Simulation summary

According to DFT-r2SCAN, delafossite AgRhO$_{2}$ has an isochoric heat capacity C$_{V}$ at T = 50 K of 16.8 J/(mol K), an isochoric heat capacity C$_{V}$ at T = 100 K of 34.0 J/(mol K), an isochoric heat capacity C$_{V}$ at T = 200 K of 60.8 J/(mol K), an isochoric heat capacity C$_{V}$ at T = 298 K of 76.4 J/(mol K), an isochoric heat capacity C$_{V}$ at T = 600 K of 92.8 J/(mol K) and an isochoric heat capacity C$_{V}$ at T = 1000 K of 97.2 J/(mol K).

At the DFT-r2SCAN level, AgAu$_{4}$Zn$_{7}$ (space group P$\bar{1}$, No. 2) shows an energy above the convex hull of 62 meV atom⁻¹, a cohesive energy E$_{c}$ of 2.37 eV per atom, a Fermi-level density of states of 0.22 per eV per atom, a band-structure Sommerfeld coefficient γ$_{band}$ of 6.4 mJ/(mol K²), a ρ$_{calc}$ of 11.54 g cm⁻³ and a formation energy with SOC of -0.139 eV per atom.

At the DFT-r2SCAN level, Er$_{6}$Co$_{30}$P$_{19}$ (space group P$\bar{6}$, No. 174) shows an energy above the convex hull of 7 meV atom⁻¹, a Fermi-level density of states of 0.34 per eV per atom, a band-structure Sommerfeld coefficient γ$_{band}$ of 44.0 mJ/(mol K²), a ρ$_{calc}$ of 8.58 g cm⁻³ and a total mag. moment w/o 4f contribution of 8.81 μB per formula unit.

At the r2SCAN+rVV10 level, amorphous Hf51Al34La15 oxide (remark: a learned potential made the glass) shows a vibrational entropy at 300 K of 2.27 k_B per atom and a zero-point energy of 72.2 meV atom⁻¹.

At the DFT-r2SCAN level, LiNbO3-type lithium tantalate (LiTaO3) shows an isochoric heat capacity C$_{V}$ at T = 50 K of 11.0 J/(mol K), an isochoric heat capacity C$_{V}$ at T = 100 K of 34.5 J/(mol K), an isochoric heat capacity C$_{V}$ at T = 200 K of 73.5 J/(mol K), an isochoric heat capacity C$_{V}$ at T = 298 K of 94.0 J/(mol K), an isochoric heat capacity C$_{V}$ at T = 600 K of 115.0 J/(mol K) and an isochoric heat capacity C$_{V}$ at T = 1000 K of 121.0 J/(mol K). When it is measured, the heat capacity is 99 J/(mol K).

According to DFT-r2SCAN, Sc$_{3}$MnRh$_{4}$ (space group P4/mmm, No. 123) has an energy above the convex hull of 26 meV atom⁻¹, a cohesive energy E$_{c}$ of 5.56 eV per atom, a Fermi-level density of states of 0.25 per eV per atom, a band-structure Sommerfeld coefficient γ$_{band}$ of 4.64 mJ/(mol K²) and a ρ$_{calc}$ of 7.84 g cm⁻³.

According to DFT-PBEsol, rock-salt LaSe (space group Fm-3m) has a directionally averaged linear coefficient of thermal expansion (CTE) at 300 K of 10.33 ppm/K, a Grüneisen constant γ at 300 K of 1.620, a constant-pressure heat capacity (Cp) at 300 K of 49.78 J/(mol K) and an entropy at 298.15 K of 80.22 J/(mol K). Measurements on LaSe (Fm-3m) find a heat capacity of 11.757 cal/(mol K) (298 K) and a standard entropy of 19.4 cal/(mol K) (298 K).

According to DFT-r2SCAN, magnesium dititanate (MgTi2O5) (space group C2/c, No. 15) has a phonon entropy at 50 K of 3.2 J/(mol K), a phonon entropy at 100 K of 20.0 J/(mol K), a phonon entropy at 200 K of 72.0 J/(mol K), a phonon entropy at 298 K of 124.0 J/(mol K), a phonon entropy at 600 K of 240.8 J/(mol K) and a phonon entropy at 1000 K of 336.8 J/(mol K). When MgTi2O5 (Cmcm) is measured, the standard entropy is 127.3 J/(mol K) (298 K).

According to DFT-r2SCAN, IrAgCl2F4 (space group C2/m) has an energy above the convex hull of 0.0 meV atom⁻¹, a cohesive energy E$_{c}$ of 3.29 eV per atom, a Fermi-level density of states of 0.38 per eV per atom, a band-structure Sommerfeld coefficient γ$_{band}$ of 7.20 mJ/(mol K²), a ρ$_{calc}$ of 5.45 g cm⁻³ and a formation energy with SOC of -1.291 eV per atom.

According to DFT-r2SCAN, VNi (space group P4/mmm, No. 123) has an energy above the convex hull of 22 meV atom⁻¹, a cohesive energy E$_{c}$ of 4.84 eV per atom, a Fermi-level density of states of 0.86 per eV per atom, a band-structure Sommerfeld coefficient γ$_{band}$ of 4.08 mJ/(mol K²) and a ρ$_{calc}$ of 7.86 g cm⁻³.

According to DFT-r2SCAN, V$_{2}$GaSn$_{2}$ (space group Cmce, No. 64) has an energy above the convex hull of 31 meV atom⁻¹, a cohesive energy E$_{c}$ of 3.88 eV per atom, a Fermi-level density of states of 0.30 per eV per atom, a band-structure Sommerfeld coefficient γ$_{band}$ of 3.55 mJ/(mol K²), a ρ$_{calc}$ of 7.62 g cm⁻³ and a formation energy with SOC of -0.140 eV per atom.

At the PBEsol+DMFT level, NiCu$_{3}$ (space group R$\bar{3}$m, No. 166) shows a coefficient of the T-linear term in the electronic heat capacity of 7.928 mJ/(mol K²).

At the DFT-r2SCAN level, orthorhombic MnCoGe shows an energy above the convex hull of 21 meV atom⁻¹, a cohesive energy E$_{c}$ of 4.17 eV per atom, a Fermi-level density of states of 0.16 per eV per atom, a band-structure Sommerfeld coefficient γ$_{band}$ of 1.14 mJ/(mol K²) and a ρ$_{calc}$ of 7.96 g cm⁻³.

According to PBEsol+DMFT, the (1 1 0) face of CoNi$_{4}$ (space group I4/m, No. 87) (thickness t = 11.6 Å) has a coefficient of the T-linear term in the electronic heat capacity of 133.05 mJ/(mol K²).

According to PBEsol+DMFT, Hf$_{3}$Ti$_{3}$CoSeS (space group P$\bar{6}$, No. 174) has a coefficient of the T-linear term in the electronic heat capacity of 13.977 mJ/(mol K²).

At the r2SCAN+U level, Fe2PtO6 (space group Pnnm) shows an energy above the convex hull of 120 meV atom⁻¹, a Fermi-level density of states of 0.32 per eV per atom, a band-structure Sommerfeld coefficient γ$_{band}$ of 6.93 mJ/(mol K²), a ρ$_{calc}$ of 6.89 g cm⁻³ and a formation energy with SOC of -1.082 eV per atom.

At the DFT-r2SCAN level, Sc$_{3}$RhGa$_{5}$ (space group P$\bar{6}$2m, No. 189) shows an energy above the convex hull of 0.0 meV atom⁻¹, a cohesive energy E$_{c}$ of 4.34 eV per atom, a Fermi-level density of states of 0.28 per eV per atom, a band-structure Sommerfeld coefficient γ$_{band}$ of 6.03 mJ/(mol K²) and a ρ$_{calc}$ of 6.27 g cm⁻³.

At the r2SCAN+U level, Cs$_{5}$CdNi$_{4}$F$_{15}$ (space group P6$_{3}$/mmc, No. 194) shows a phonon entropy at 50 K of 98 J/(mol K), a phonon entropy at 100 K of 270 J/(mol K), a phonon entropy at 200 K of 562 J/(mol K), a phonon entropy at 298 K of 775 J/(mol K), a phonon entropy at 600 K of 1185 J/(mol K) and a phonon entropy at 1000 K of 1498 J/(mol K).

At the DFT-r2SCAN level, CrMnCoGe (space group F$\bar{4}$3m, No. 216) shows an energy above the convex hull of 0.0 meV atom⁻¹, a cohesive energy E$_{c}$ of 4.02 eV per atom, a Fermi-level density of states of 0.26 per eV per atom, a band-structure Sommerfeld coefficient γ$_{band}$ of 2.48 mJ/(mol K²) and a ρ$_{calc}$ of 7.82 g cm⁻³.

According to DFT-r2SCAN, HfZrNiIr (space group F$\bar{4}$3m, No. 216) has an energy above the convex hull of 82 meV atom⁻¹, a cohesive energy E$_{c}$ of 6.63 eV per atom, a Fermi-level density of states of 0.79 per eV per atom, a band-structure Sommerfeld coefficient γ$_{band}$ of 7.44 mJ/(mol K²), a ρ$_{calc}$ of 12.76 g cm⁻³ and a formation energy with SOC of -0.680 eV per atom.

According to PBEsol+DMFT, Ru2Co3PtAl2 (space group Pmmm) has a coefficient of the T-linear term in the electronic heat capacity of 31.560 mJ/(mol K²).

At the PBEsol+DMFT level, the (11$\bar{2}$0) face of MgTi$_{2}$C (space group R3m, No. 160) (thickness t = 6.1 Å) shows a coefficient of the T-linear term in the electronic heat capacity of 7.832 mJ/(mol K²).

At the PBEsol+DMFT level, vanadium ditelluride (VTe2) (space group P$\bar{6}$m2, No. 187) (under biaxial strain of -1% in the (0001) plane) shows a coefficient of the T-linear term in the electronic heat capacity of 20.307 mJ/(mol K²).

At the DFT-r2SCAN level, La$_{3}$Ru$_{2}$Zn$_{4}$ (space group C2/m, No. 12) shows an energy above the convex hull of 67 meV atom⁻¹, a cohesive energy E$_{c}$ of 3.68 eV per atom, a Fermi-level density of states of 0.55 per eV per atom, a band-structure Sommerfeld coefficient γ$_{band}$ of 11.61 mJ/(mol K²) and a ρ$_{calc}$ of 7.35 g cm⁻³.